DFT results

We ran r2SCAN+rVV10 and r2SCAN on HfGeS₄ (Cmc2₁, no. 36) and found that its ⟨ħω_LO⟩ is 35 meV.

We ran r2SCAN on ordered Mg₀.₅Hg₀.₅S (P4̄m2, no. 115) and found that its ⟨ħω_LO⟩ is 26 meV.

We ran r2SCAN on CuEr₃GeS₇ (P6₃, no. 173) and found that its ⟨ħω_LO⟩ is 32 meV.

We ran r2SCAN+rVV10 and r2SCAN on Ag₂AsPS₄ (P1, no. 1) and found that its ⟨ħω_LO⟩ is 27 meV.